Computed values

r2SCAN predicts that TaRh2Zn (I4/mmm, No. 139) has a Ta 5d orbital occupancy per atom of 3.9, an occupied Ta 5d band centre relative to E_F of -3.40 eV, a Rh 4d orbital occupancy per atom of 8.4, an occupied Rh 4d band centre relative to E_F of -3.20 eV, a Zn 3d orbital occupancy per atom of 9.9 and an occupied Zn 3d band centre relative to E_F of -7.48 eV.

r2SCAN predicts that ScPdCuGa (F-43m, No. 216) has a Sc 3d orbital occupancy per atom of 1.9, an occupied Sc 3d band centre relative to E_F of -2.51 eV, a Pd 4d orbital occupancy per atom of 9.3, an occupied Pd 4d band centre relative to E_F of -3.66 eV, a Cu 3d orbital occupancy per atom of 9.7 and an occupied Cu 3d band centre relative to E_F of -3.34 eV.

r2SCAN gives U2Co2In (P4/mbm, No. 127) a U 6d orbital occupancy per atom of 3.1, an occupied U 6d band centre relative to E_F of -2.65 eV, a U 5f orbital occupancy per atom of 2.9, an occupied U 5f band centre relative to E_F of -0.94 eV, a Co 3d orbital occupancy per atom of 7.8 and an occupied Co 3d band centre relative to E_F of -2.20 eV.

r2SCAN gives MgInRhO4 (P4122, No. 91) an O 2p orbital occupancy per atom of 5.0 and an oxygen 2p band centre (filled states only, valence band top at zero) of -4.11 eV.